Calculated properties

Zn$_3$MgO$_4$ (Pmn2$_1$), zinc-site vacancy, at (0, 0.83, 0.5) on Wyckoff site 2a, growth optimized to form this defect | r²SCAN with HSE06 band edges | formation energy for E$_F$ in the middle of the band gap 3.89 eV
SnCu$_2$BaS$_4$ (P3$_1$21), potassium substitutional on barium, at the chemical potential limit most favorable to the defect | r²SCAN with HSE06 band edges | formation energy for E$_F$ in the middle of the band gap 0.15 eV
Cu2CdSnTe3S (Cm), Cu vacancy, in the growth that favours it most | r²SCAN+rVV10 with HSE06 band edges | formation energy for E$_F$ in the middle of the band gap 0.24 eV
CaB4S7 (Pmn21), Cl on S's site, site 4b at 0.12 0.33 0.47, in the growth that favours it most | r²SCAN with HSE06 band edges | formation energy for E$_F$ in the middle of the band gap 1.81 eV
AlGaP$_2$ (R3m), interstitial phosphorus, at the chemical potential limit most favorable to the defect | r²SCAN with HSE06 band edges | formation energy for E$_F$ in the middle of the band gap 3.65 eV
Sr2ZnWO6 (P21/c), F on O's site, site 4e at 0.31 0.24 0.03, in the growth that favours it most | r²SCAN with HSE06 band edges (remark: further charges may be stable; The perfect crystal gains by a distortion that a defect or a carrier set off in another calculation, so it is probably unstable at 0 K, and these numbers are for the undistorted form) | formation energy for E$_F$ in the middle of the band gap -0.19 eV
Zr$_2$ON$_2$ (P1), carbon substitutional on oxygen, at (0.29, 0.3, 0.82) on Wyckoff site 1a, growth optimized to form this defect | r²SCAN with HSE06 band edges (remark: further charges may be stable) | formation energy for E$_F$ in the middle of the band gap 3.51 eV
chalcopyrite AlGaAs$_2$, arsenic-site vacancy, at the chemical potential limit most favorable to the defect | r²SCAN with HSE06 band edges (remark: further charges may be stable) | formation energy for E$_F$ in the middle of the band gap 3.14 eV
K5AuP2 (P63/mmc), Ba on Au's site, in the growth that favours it most | r²SCAN+rVV10 with HSE06 band edges (remark: further charges may be stable) | formation energy for E$_F$ in the middle of the band gap 1.57 eV
K3Al2As3 (P21/m), Ge on As's site, site 2e at 0.31 0.25 0.47, in the growth that favours it most | r²SCAN+rVV10 with HSE06 band edges | formation energy for E$_F$ in the middle of the band gap 0.33 eV
orthorhombic MgSiN$_2$ (Pna2$_1$), lithium substitutional on magnesium, at the chemical potential limit most favorable to the defect | r²SCAN with HSE06 band edges (remark: further charges may be stable) | formation energy for E$_F$ in the middle of the band gap 0.25 eV
ZnP$_4$ (P4$_1$2$_1$2), germanium substitutional on phosphorus, 8b (0.07 0.68 0.8), allowed μ$_i$ giving the lowest defect E$_{form}$ | r²SCAN with HSE06 band edges | formation energy for E$_F$ in the middle of the band gap 0.51 eV